| Crystal | Symmetry | Theory | Remark | Result |
|---|---|---|---|---|
| GeTiO₄ | Pmmm, No. 47 | rigid-ion Morse (force field) | - | conventional cell volume (Z = 2) 119.1 Å³ |
| Hg₂Tl₄SeS | P2/m, No. 10 | MACE-MPA-0 (machine-learned potential) | doubtful: it relaxed to a cell whose proportions differ from the given one's by over 8% | conventional cell volume (8 atoms) 285.0 Å³; volume per atom 35.63 Å³ |
| Sn₅C₃Ge₂ | I4̄m2, No. 119 | HISS | - | conventional cell volume (Z = 2) 397.4 Å³ |
| ZrNbC₂ | R3̄m, No. 166 | DFT-PBEsol | - | conventional cell volume (hexagonal axes) 141.0 Å³; number of formula units Z 3 |
| HfZr₂S₆ | Immm, No. 71 | MACE-MPA-0 (machine-learned potential) | - | conventional cell volume 366.6 Å³; number of atoms in the cell 18 |
| KBiHgF₆ | P3̄1c, No. 163 | DFT-r2SCAN | - | conventional cell volume 343.4 Å³; number of atoms in the cell 18 |
| HfZrO₄ (hafnium zirconate) | Cmmm, No. 65 | rev-vdW-DF2 | - | conventional cell volume (12 atoms) 151.5 Å³; volume per atom 12.62 Å³ |
| SnGeSe₄ | C2/m, No. 12 | PBE+D3(BJ) | - | conventional cell volume (12 atoms) 286.3 Å³; volume per atom 23.86 Å³ |
| Na₂NdAcTe₄ | P2/m, No. 10 | r²SCAN+rVV10 | - | conventional cell volume 276.9 Å³; number of atoms in the cell 8 |
| Co₃NiAl₃ | R3m, No. 160 | MEAM (force field) | doubtful: it relaxed to a cell whose proportions differ from the given one's by over 8% | conventional cell volume (hexagonal axes) 272.7 Å³; number of atoms in the cell 21; volume per atom 12.99 Å³ |
| C₁₄H₂₄Pb₂ | C2/m, No. 12 | r²SCAN+D3(BJ) | - | conventional cell volume (80 atoms) 867.1 Å³ |
| Ir₂GeSi | P2₁, No. 4 | PET-MAD-S 1.6 (machine-learned potential) | - | conventional cell volume 112.2 Å³; number of formula units Z 2 |
| Li3NbTe3S | R3m | PET-OMAD-S (machine-learned potential) | - | conventional cell volume (hexagonal axes) 761.4 Å³; number of atoms in the cell 24 |
| ZrTa2C | P63/mmc | DFT-PBEsol | - | conventional cell volume (Z = 2) 126.5 Å³ |
| Pt₅RhO₈ | P4̄m2, No. 115 | DFT-PBEsol | - | conventional cell volume (Z = 1) 171.8 Å³; volume per atom 12.27 Å³ |
| SrB₂O₃F₂ | P6₃cm, No. 185 | DFT-HSE06 | - | conventional cell volume 160.2 Å³; number of atoms in the cell 16 |